First-principles data

According to r²SCAN, LiAgSe (#70) has a volume of the unit cell of 1029 Å³ and a number of atoms in the cell of 48.

At the r²SCAN level, BiTh2N2 (#139) shows a volume of the unit cell of 234.2 Å³ and a number of formula units Z of 2.

According to RPBE, TiGe (#216) has a volume of the unit cell (8 atoms) of 209.7 Å³ and a volume per atom of 26.21 Å³.

According to HSE06, Ba3Bi2 (#164) has a volume of the unit cell of 233.8 Å³ and a number of atoms in the cell of 5.

According to r2SCAN+rVV10, Hg2ZnSe3 (#9) has a volume of the unit cell of 637.2 Å³, a number of formula units Z of 4 and a volume per atom of 26.55 Å³.

According to PET-MAD-S 1.6 (machine-learned potential), FrLuTe2 (#194) has a volume of the unit cell of 310.6 Å³ and a number of atoms in the cell of 8.

According to PBEsol, Cu2VGaO4 (#187) has a volume of the unit cell (16 atoms) of 172.6 Å³.

At the SevenNet-l3i5 (machine-learned potential) level, Ti3NbO8 (#10) shows a volume of the unit cell (12 atoms) of 133.2 Å³.